According to r2SCAN, BiAuI2Br2 in C2/m has a magnetic moment of 0.00 μB per formula unit.
At the LDA level, NiAs-type CrSb in P63/mmc (remark: other calculations of this phase find no net moment) shows a magnetic moment per formula unit of 2.86 μB.
At the r2SCAN+U level, Cs2Fe2P3O8F7 in Aea2 shows a magnetic moment of 0.00 μB/formula unit.
According to r2SCAN, LiInGeO4 in Pnma has a total magnetic moment of 0.00 μB per formula unit.
At the r2SCAN level, BeGeN2 in P-42c shows a net magnetic moment per formula unit of 0.00 μB.
At the AM05+U level, MnLa2O4 in I4/mmm shows a magnetic moment per formula unit of 0.00 μB.
At the vdW-DF3-opt2 level, IrAg2Br6 in P-31m shows a total magnetic moment per formula unit of 0.00 μB.
According to r2SCAN+rVV10, MoIn2S2 in P-3m1 has a magnetic moment per formula unit of 0.00 μB.